DFT results

Mg3 Si2 Y4 (P2/m) / r²SCAN / conventional cell volume: 898.9 Å³ / number of formula units Z: 4
W2S3Se (Pmc21) / SevenNet-0+D3(BJ) (machine-learned potential) / unit cell volume: 217.1 Å³ / number of formula units Z: 2
Cu1 Hg1 I3 (C222<sub>1</sub>) / r2SCAN+rVV10 / unit-cell volume: 687.6 Å³ / number of formula units Z: 4
La3 Mn2 N5 (Immm) / r²SCAN / unit cell volume (20 atoms): 292.0 Å³
B2 V1 (P6<sub>3</sub>/mmc) / MACE-MPA-0 (machine-learned potential) / cell volume: 100.6 Å³ / number of formula units Z: 4
Ga24 In7 O48 Sc1 (Cm) / B3LYP / volume of the conventional unit cell: 1946 Å³ / number of atoms in the cell: 160
Cr3 O28 P8 W1 Zn4 (P1) / r2SCAN+U / unit-cell volume (44 atoms): 498.1 Å³
As4 Cd2 Ge1 Sn1 (I-42m) / HISS / unit-cell volume: 420.3 Å³ / number of atoms in the cell: 16
F6 Na3 Yb1 (P-31c) / r²SCAN / conventional cell volume (20 atoms): 296.6 Å³ / volume per atom: 14.83 Å³
Au1 Cl1 I1 (I-42d) / rev-vdW-DF2 / volume of the conventional unit cell (24 atoms): 724.3 Å³
wurtzite InAs (P63mc) / PET-OMat-S (machine-learned potential) / cell volume (Z = 2): 118.8 Å³ / volume per atom: 29.69 Å³
cubic Y2O3 (Ia-3) / revPBE+D3 / unit-cell volume (80 atoms): 1191 Å³ / volume per atom: 14.89 Å³